Simulation summary

r2SCAN run on LiBaAgGeS4 (space group I-4) finished: occupation n_4p per Ge atom = 2.2, occupation n_3p per S atom = 5.0, sulfur 3p band centre (filled states only, valence band top at zero) = -2.71 eV
r2SCAN run on Nb12IrIn3 (space group No. 47) finished: occupation n_4d per Nb atom = 4.2, barycentre of the filled part of the Nb 4d band referenced to the Fermi energy = -1.95 eV, occupation n_5d per Ir atom = 7.7, barycentre of the filled part of the Ir 5d band referenced to the Fermi energy = -3.54 eV, occupation n_5s per In atom = 1.0, barycentre of the filled part of the In 5s band referenced to the Fermi energy = -6.58 eV
r²SCAN+rVV10 run on Na2CuSb2 (space group C2/m) finished: occupation n_3d per Cu atom = 9.8, barycentre of the filled part of the Cu 3d band referenced to the Fermi energy = -2.89 eV, occupation n_5s per Sb atom = 1.7, barycentre of the filled part of the Sb 5s band referenced to the Fermi energy = -9.23 eV, occupation n_5p per Sb atom = 4.0, barycentre of the filled part of the Sb 5p band referenced to the Fermi energy = -2.46 eV
r²SCAN+rVV10 run on C6H4N2S4 (space group No. 14) finished: occupation n_2p per C atom = 2.7, carbon 2p band centre (filled states only, valence band top at zero) = -6.03 eV, occupation n_1s per H atom = 0.6, hydrogen 1s band centre (filled states only, valence band top at zero) = -7.67 eV, occupation n_2p per N atom = 3.4, nitrogen 2p band centre (filled states only, valence band top at zero) = -4.87 eV